DFT results

compound	symmetry	method	result
CrTiO8S	P3	r2SCAN+U	unit-cell volume 148.9 Å³; number of formula units Z 1
sodium osmium fluoride (NaOsF6)	Fm-3m	r²SCAN	cell volume 573.1 Å³; number of formula units Z 4; volume per atom 17.91 Å³
Ba2ZrSi2O8	P-3	r²SCAN	volume of the unit cell (Z = 1) 217.8 Å³; volume per atom 16.75 Å³
ordered ZnIn0.5Al0.5	R-3m	r²SCAN	cell volume (hexagonal axes) 216.4 Å³; number of atoms in the cell 12
Gd3Zn11	Immm	GGA-PBE	conventional cell volume (28 atoms) 512.4 Å³; volume per atom 18.30 Å³
ZnCoSr2O2S2	P3m1	CHGNet 0.3.0 (machine-learned potential)	unit-cell volume (Z = 1) 153.7 Å³
S3O4Cl6	C2	r2SCAN+D4	cell volume (Z = 2) 693.4 Å³
Sc-Al compound Sc5Al3	I4/mcm	r²SCAN	volume of the unit cell (Z = 4) 681.3 Å³
dolomite CaMg(CO3)2	R-3	r²SCAN	cell volume V (hexagonal axes, Z = 3) 318.0 Å³
double perovskite La2CoFeO6	P21/c	r²SCAN	unit cell volume 235.8 Å³; number of atoms in the cell 20
Zn4Se3S	P-43m	PBE+D3(BJ)+U	volume of the conventional unit cell 171.1 Å³; number of formula units Z 1
Hf-Nb-In compound HfNbIn	I4mm	PET-OMat-S (machine-learned potential)	unit-cell volume 124.0 Å³; number of atoms in the cell 6; volume per atom 20.67 Å³